DFT results

Within r2SCAN, the Fe-Co compound Fe₃Co₂ (space group I4/mmm) is found to have a volume of the unit cell of 115.1 Å³ and a number of atoms in the cell of 10.

LaScSe₃ (lanthanum scandium selenide) (space group Pnma) was studied in PBE, where its unit cell volume equals 521.8 Å³ and its number of atoms in the cell equals 20.

Within PET-MAD-S 1.6 (machine-learned potential), GeO₈Si₃ (space group Cmmm) is found to have a cell volume of 195.8 Å³ and a number of formula units Z of 2.

Within r2SCAN, Zn2CdSe2Te (space group Cmc21) is found to have a cell volume (24 atoms) of 634.5 Å³.

Bi₂Pb₂O₇ (bismuth lead oxide) (space group Fd3̄m) was studied in r2SCAN, where its cell volume V equals 1376 Å³ and its number of atoms in the cell equals 88.

Within SevenNet-l3i5 (machine-learned potential), BaPbF₆ (barium lead fluoride) (space group R3̄) is found to have a unit-cell volume (hexagonal axes) of 394.0 Å³ and a number of atoms in the cell of 24.

CsRbMgCrH6 (space group P3m1) was studied in SCAN+rVV10, where its unit-cell volume (10 atoms) equals 163.1 Å³.

MgZnO₂ (magnesium zinc oxide) (space group Cm) was studied in PBE, where its cell volume (24 atoms) equals 294.6 Å³.

wurtzite MgSe (space group P63mc) was studied in HSE06, where its unit cell volume equals 105.1 Å³ and its number of formula units Z equals 2.

Pb₂AlNbO₆ (lead aluminum niobium oxide) (space group Pmm2) was studied in r2SCAN, where its cell volume V equals 123.1 Å³ and its number of atoms in the cell equals 10.

Cd₃HgTe₄ (cadmium mercury telluride) (space group P4̄3m) was studied in RPBE+D3, where its unit cell volume equals 287.1 Å³ and its number of atoms in the cell equals 8.

Within r2SCAN, the Ta-W-Co-Al compound Ta₂W₆CoAl (space group Cmmm) is found to have a unit cell volume of 312.4 Å³, a number of formula units Z of 2 and a volume per atom of 15.62 Å³.

Within r2SCAN, NaInS2 (space group P3m1) is found to have a cell volume of 92.79 Å³ and a number of atoms in the cell of 4.

Within PBEsol, Hg₃Sb (mercury antimonide) (space group Pmmm) is found to have a conventional cell volume (4 atoms) of 100.9 Å³ and a volume per atom of 25.23 Å³.

Ti₆O (titanium oxide) (space group P3̄1m) was studied in r2SCAN+rVV10, where its cell volume equals 105.8 Å³ and its number of atoms in the cell equals 7.

Within SOGGA, LiBa₂RuO₆ (lithium barium ruthenium oxide) (space group Fm3̄m) is found to have a unit-cell volume (40 atoms) of 502.8 Å³ and a volume per atom of 12.57 Å³.

the Ti-Ag-Zn compound TiAg₂Zn₄ (space group Cmmm) was studied in r2SCAN, where its unit-cell volume equals 217.6 Å³ and its number of atoms in the cell equals 14.

BaLi₂Se₂SnTe₂ (space group Fmm2) was studied in r2SCAN, where its unit cell volume (32 atoms) equals 977.1 Å³ and its volume per atom equals 30.53 Å³.

Within PBE, the Ti-Ta-Mo compound TiTaMo₂ (space group C2/m) is found to have a volume of the conventional unit cell (8 atoms) of 131.7 Å³.

Within r2SCAN, BaSrAuSi₃ (barium strontium gold silicide) (space group Fmmm) is found to have a volume of the unit cell of 1200 Å³ and a number of formula units Z of 8.

the Co-Fe compound Co₃Fe (space group Pm3̄m) was studied in TPSS, where its volume of the conventional unit cell (4 atoms) equals 43.29 Å³.

Within r2SCAN+rVV10, KLaTiS4 (space group P21/m) is found to have a volume of the conventional unit cell of 373.0 Å³ and a number of atoms in the cell of 14.

Within r2SCAN+rVV10, GaPaTe (gallium protactinium telluride) (space group I4/mmm) is found to have a unit-cell volume of 296.8 Å³ and a number of formula units Z of 4.

D03 Fe₃Ge was studied in BEEF-vdW, where its unit-cell volume (Z = 4) equals 189.9 Å³.

O₄SiTi (space group C2) was studied in rigid-ion Morse (force field), where its volume of the unit cell (Z = 4) equals 480.3 Å³.

Within vdW-DF-C09, AlBr₆Sb (space group C2/m) is found to have a conventional cell volume (32 atoms) of 1038 Å³.

Ge₃Pb₂Si (space group P3m1) was studied in PET-MAD-S 1.6 (machine-learned potential), where its unit-cell volume (6 atoms) equals 170.5 Å³.

Within HSE06+D3(BJ), orthorhombic CuGeO3 (space group Pmma) (remark: not the ground state) is found to have a unit-cell volume (10 atoms) of 117.6 Å³.

Ga6SbAs5 (space group P31m) was studied in r2SCAN, where its cell volume V equals 284.3 Å³ and its number of formula units Z equals 1.

Mg₂Si (magnesium silicide) (space group Fm3̄m) was studied in PBE, where its unit cell volume (Z = 4) equals 257.2 Å³.

Within LDA, HfWN₂ (hafnium tungsten nitride) (space group P6̄m2) is found to have a volume of the unit cell of 42.27 Å³ and a number of formula units Z of 1.

Ga₂S₂Te (space group Cc) was studied in PBEsol, where its unit cell volume equals 502.9 Å³, its number of formula units Z equals 4 and its volume per atom equals 25.14 Å³.